Simulation summary

We ran r²SCAN on orthorhombic Zr3Mo (Imma) and found that its theoretical VBM–CBM gap is 0.00 eV.